{"compound": "Fe₃PdPtNi₇", "space_group": "Pmmm", "method": "SevenNet-0 (machine-learned potential)", "unit cell volume (Z = 1) [Å³]": 141.2}
{"compound": "Sn₆Se₁₁S", "space_group": "Cm", "method": "r²SCAN+D3(BJ)", "unit cell volume (36 atoms) [Å³]": 935.4}
{"compound": "PdZn", "space_group": "C2/m", "method": "DFT-PBEsol", "unit cell volume (Z = 4) [Å³]": 110.9}
{"compound": "K₂NiAs₂", "space_group": "Cmcm", "method": "DFT-r2SCAN", "unit cell volume [Å³]": 527.2, "number of formula units Z": 4, "volume per atom [Å³]": 26.36}
{"compound": "ZrNbMn3Al", "space_group": "P63mc", "method": "DFT-r2SCAN", "unit cell volume [Å³]": 190.0, "number of atoms in the cell": 12, "volume per atom [Å³]": 15.83}
{"compound": "Lu₂InGaO₆", "space_group": "R3", "method": "DFT-PBE", "unit cell volume (hexagonal axes) [Å³]": 385.6, "number of formula units Z": 3}
{"compound": "TiNiIrAl", "space_group": "F-43m", "method": "DFT-r2SCAN", "unit cell volume [Å³]": 216.2, "number of atoms in the cell": 16}
{"compound": "Ti₂MoCN₂", "space_group": "Imm2", "method": "DFT-PBE", "unit cell volume [Å³]": 119.2, "number of formula units Z": 2}